| Compound | Symmetry | Functional | Result |
|---|---|---|---|
| Ru2Ti | Cmmm, no. 65 | PBEsol | unit-cell volume (12 atoms) 168.6 Å³ |
| GaInPbO4 | Imma, no. 74 | r2SCAN | unit cell volume 385.4 Å³; number of formula units Z 4; volume per atom 13.77 Å³ |
| V2Mn3Ga6 | Pmmn | PBE | unit cell volume (22 atoms) 324.3 Å³ |
| Be71Ag | P-62m, no. 189 | r2SCAN | cell volume V 581.8 Å³; number of formula units Z 1; volume per atom 8.080 Å³ |
| YCu3Si2 | C2/m | r2SCAN | volume of the conventional unit cell 363.8 Å³; number of formula units Z 4 |
| BaLaNb2O6 | P4/mmm | PBEsol | unit cell volume (10 atoms) 132.8 Å³ |
| monoclinic BiBaO3 | C2/m, no. 12 | PBEsol | conventional cell volume 327.7 Å³; number of atoms in the cell 20 |
| NbCo3Si2 | P4/mmm | PBEsol | unit-cell volume 68.18 Å³; number of formula units Z 1 |
| BiPdEr | F-43m, no. 216 | MACE-MPA-0 (machine-learned potential) | conventional cell volume (Z = 4) 297.1 Å³; volume per atom 24.75 Å³ |
| Be2Zn3S5 | R3m | HSE06 | volume of the conventional unit cell (hexagonal axes, 30 atoms) 531.2 Å³ |
| W3Te4 | P63/m | PET-OMat-S (machine-learned potential) | unit cell volume (Z = 2) 349.6 Å³ |
| Re3B | Cmcm, no. 63 | r2SCAN | unit-cell volume (Z = 4) 197.0 Å³ |